Simulation summary

Ag2ZnSnS4 (I-42m) was studied in PET-OMat-S (machine-learned potential), where its unit cell volume (16 atoms) equals 376.5 Å³. NaBaSb (P63/mmc, no. 194) was studied in HSEsol, where its unit cell volume equals 203.3 Å³ and its number of formula units Z equals 2. Cd3Zn2Se2Te3 (R3m, no. 160) was studied in Stillinger-Weber (force field), where its unit cell volume (hexagonal axes) equals 875.3 Å³ and its number of formula units Z equals 3. Within HSE06+D3, Cu2IBr (P4/nmm, no. 129) is found to have a unit cell volume of 182.0 Å³, a number of formula units Z of 2 and a volume per atom of 22.75 Å³. Cu2O2F (C2/c, no. 15) was studied in DFT-r2SCAN, where its unit cell volume equals 220.6 Å³, its number of atoms in the cell equals 20 and its volume per atom equals 11.03 Å³. Within WC, Sc2ZrGaC (P4/mmm, no. 123) is found to have a unit cell volume (5 atoms) of 87.23 Å³. In4Sb3N (P-43m, no. 215) was studied in PET-OMAD-S (machine-learned potential), where its unit cell volume (Z = 1) equals 229.4 Å³ and its volume per atom equals 28.68 Å³. inverse spinel NiFe2O4 (Imma) was studied in DFT-r2SCAN, where its unit cell volume equals 286.2 Å³ and its number of formula units Z equals 4. Within MACE-MPA-0 (machine-learned potential), CdGeO3 perovskite (Pnma) is found to have a unit cell volume (Z = 4) of 215.0 Å³. Within DFT-PBEsol, SrSb3 (Pm-3m, no. 221) is found to have a unit cell volume of 111.2 Å³ and a number of formula units Z of 1. ScInSn (P21/c, no. 14) was studied in DFT-r2SCAN, where its unit cell volume (12 atoms) equals 286.1 Å³ and its volume per atom equals 23.84 Å³. BaMgAg2Te2F2 (P4mm, no. 99) was studied in DFT-r2SCAN, where its unit cell volume (8 atoms) equals 176.1 Å³ and its volume per atom equals 22.01 Å³. Within PET-OMat-S (machine-learned potential), wurtzite CdTe (P63mc, no. 186) is found to have a unit cell volume (Z = 2) of 145.5 Å³. ε-ZrH2 (I4/mmm, no. 139) was studied in DFT-r2SCAN, where its unit cell volume (6 atoms) equals 54.90 Å³. Within DFT-PBE, MnCo6ZnH2 (Fm-3m, no. 225) is found to have a unit cell volume of 374.0 Å³, a number of atoms in the cell of 40 and a volume per atom of 9.350 Å³. Co5Zn (P-62m, no. 189) was studied in DFT-r2SCAN, where its unit cell volume (Z = 1) equals 66.12 Å³. Yb2(C3H2O6)3·6H2O (R32, no. 155) was studied in r²SCAN+rVV10, where its unit cell volume (hexagonal axes, Z = 3) equals 1577 Å³ and its volume per atom equals 9.920 Å³. Ga2Al2N3P (Cm, no. 8) was studied in DFT (LDA), where its unit cell volume (Z = 2) equals 203.7 Å³ and its volume per atom equals 12.73 Å³. Within SCAN, MgLa2SnO6 (R-3, no. 148) is found to have a unit cell volume (hexagonal axes) of 384.5 Å³ and a number of atoms in the cell of 30. Within r²SCAN+U, BeNi7Al16O32 (Cm, no. 8) is found to have a unit cell volume (Z = 2) of 1040 Å³ and a volume per atom of 9.290 Å³. Cu2ZnGeTe4 (I-42m) was studied in DFT-PBEsol, where its unit cell volume equals 426.3 Å³, its number of formula units Z equals 2 and its volume per atom equals 26.65 Å³. In2ZnHfN4 (Pm) was studied in HISS, where its unit cell volume equals 114.5 Å³, its number of formula units Z equals 1 and its volume per atom equals 14.32 Å³. Cs2MgFe(CN)6 (Fm-3m) was studied in DFT-r2SCAN, where its unit cell volume equals 1120 Å³ and its number of formula units Z equals 4. Co2TaAsO6 (P-3, no. 147) was studied in r²SCAN+U+rVV10, where its unit cell volume equals 242.2 Å³ and its number of atoms in the cell equals 20. ScGa2CrSe6 (P21/c, no. 14) was studied in r²SCAN+rVV10, where its unit cell volume (40 atoms) equals 983.2 Å³. Within DFT-r2SCAN, MgHfTiRu3 (P3m1, no. 156) is found to have a unit cell volume of 91.68 Å³ and a number of formula units Z of 1. CsPbCl3 (I4/mcm) was studied in SG4, where its unit cell volume (Z = 4) equals 700.1 Å³. InSi6 (P-3m1, no. 164) was studied in DFT-r2SCAN, where its unit cell volume (7 atoms) equals 143.6 Å³. Within DFT-r2SCAN, SrHfSi3O9 (P-6c2, no. 188) is found to have a unit cell volume (28 atoms) of 380.3 Å³. ScAg2Al3 (P6/mmm, no. 191) was studied in DFT-r2SCAN, where its unit cell volume equals 107.0 Å³ and its number of atoms in the cell equals 6. Ag4In4Te7Se (P1, no. 1) was studied in DFT-PBEsol, where its unit cell volume equals 518.3 Å³, its number of atoms in the cell equals 16 and its volume per atom equals 32.40 Å³. Within DFT-PBEsol, MgCo2P2 (I4/mmm, no. 139) is found to have a unit cell volume (Z = 2) of 124.7 Å³.